Simulation summary

1. monoclinic scandium cobalt silicide Sc2CoSi2 [C2/m, No. 12]: PBE magnetization M 0.00 μ_B/atom
2. monoclinic ordered MgSe0.75Te0.25 [Cm, No. 8], -1% strain applied along the [010] axis: r²SCANh+SOC calculated lowest direct bandgap 2.981 eV
3. monoclinic Mn3Fe(PO4)4 [Pm, No. 6]: r²SCAN+U me* along b 0.85 m0, electron effective mass along c 11 m0, electron effective mass along the a axis 23 m0
4. monoclinic CsLiCN2 [P2/c, No. 13], nitrogen-site vacancy: DD-RSH-CAM (remark: further charges may be stable) E(0/+1) - E_VBM 4.25 eV, E_CBM - E(0/+1) 1.20 eV, E(-1/0) - E_VBM 4.79 eV, E_CBM - E(-1/0) 0.66 eV
5. orthorhombic chromium aluminum boride Cr3AlB4 [Pmmm, No. 47]: r²SCAN Cr 3d PDOS per atom integrated over occupied states 5.2, occupied Cr 3d band centre relative to EF -2.70 eV, Al 3p PDOS per atom integrated over occupied states 2.0, occupied Al 3p band centre relative to EF -4.51 eV, B 2p PDOS per atom integrated over occupied states 2.5, occupied B 2p band centre relative to EF -5.88 eV
6. orthorhombic ZrGeSe3S [Cmc2_1, No. 36], n-type carriers: HSE06 with spin–orbit coupling peak relaxation-time-normalized power factor at 300 K 12 ×10¹⁰ W/(m K² s), peak relaxation-time-normalized power factor at 600 K 27 ×10¹⁰ W/(m K² s), peak relaxation-time-normalized power factor at 900 K 36 ×10¹⁰ W/(m K² s)
7. tetragonal Sr2TiO4(001) on a tetragonal LaOF(001) substrate, lattice match 3: r²SCAN+rVV10 with HSE06 band edges valence-band edge of the film above that of the substrate 1.25 eV, conduction-band edge of the film above that of the substrate -1.61 eV
8. orthorhombic cesium zinc fluoride Cs4Zn3F10 [Cmce, No. 64]: r²SCAN ΔHf -2.82 eV/atom
9. Rb2K6Hg3O [C2/m]: r²SCAN ΔHf -0.36 eV/atom
10. tetragonal Ti2Ir2Cu2GaAl [P-4m2, No. 115]: r²SCAN elastic tensor component C11 300 GPa, elastic tensor component C12 104 GPa, elastic tensor component C13 182 GPa, elastic tensor component C33 221 GPa, elastic tensor component C44 98.7 GPa, elastic tensor component C66 21.9 GPa
11. triclinic copper gallium titanium oxide CuGa7Ti8O28 [P1, No. 1]: HSE06 calculated energy band gap 2.20 eV
12. monoclinic La6RhP2S3 [C2/m, No. 12]: r²SCAN+rVV10 average interband contribution to Im(ε) in the 800–2500 nm range 17
13. TlCuPaSe3 [Cmcm]: HSE06 calculated smallest valence-to-conduction band separation at the same k-point 2.20 eV
14. Ca6SnO8 [Fm-3m], Li on Ca's site, in the growth that favours it most: r²SCAN with HSE06 band edges formation energy E_f of the defect with charge +2 for a Fermi level at the top of the valence band 1.03 eV, formation energy E_f of the defect with charge 0 for a Fermi level at the top of the valence band 1.86 eV, formation energy E_f of the defect with charge -1 for a Fermi level at the top of the valence band 2.95 eV
15. CsCl-type RhIn [Pm-3m], Pb substituting for In, 1 in 16: r²SCAN D(E) averaged from about 0.4 eV below to about 0.4 eV above EF 0.524 states/eV per atom
16. monoclinic Cu2ZnSiSe2S2 [C2, No. 5], (110) slab, a half-occupied layer of Se termination above Cu, from the bulk band edges: HSE06 E_vac − E_CBM 4.15 eV
17. orthorhombic intermetallic Mg3RhAg [Cmcm, No. 63]: r²SCAN N_4d(EF) of Rh in states/(eV·Rh atom) 0.55, N_4d(EF) of Ag in states/(eV·Ag atom) 0.043
18. monoclinic calcium bismuth oxide Ca4Bi2O [P2_1/m, No. 11]: r²SCAN+rVV10 closest Ca–O contact distance 2.15 Å, closest Ca–Bi contact distance 3.11 Å
19. Im-3m Nb(110) on P-62m CaAgAs(10-10), fit 2: r²SCAN+rVV10 (remark: this method failed a lab check: work of separation) work of separation 2.66 J m-2
20. tetragonal intermetallic ScTaRu2 [P4/mmm, No. 123]: r²SCAN maximum ρλ over the transport axes 21.2 ×10⁻¹⁶ Ω m²
21. SrCaY4S8 [R3m]: r²SCAN+rVV10 bulk modulus 62 GPa
22. monoclinic intermetallic V2FePt8 [C2/m, No. 12]: r²SCAN Vzz(V) -1.66 ×10²¹ V/m², unsigned quadrupole coupling constant (QCC) of V 2.08 MHz, position of the highest-frequency peak in the vanadium NQR spectrum 0.443 MHz, Vzz(Fe) -1.79 ×10²¹ V/m², electric field gradient asymmetry η at the iron nucleus 0.52
23. tetragonal rutile tin(IV) oxide, aluminum on the tin site next to nitrogen on the oxygen site: PBE0 binding energy for Al_Sn⁻¹ + N_O⁰ → (Al_Sn–N_O)⁻¹ (isolated defects minus complex) 0.07 eV
24. LuWO4Cl [P-1]: r²SCAN specific heat at constant volume at 298 K 0.299 J/g·K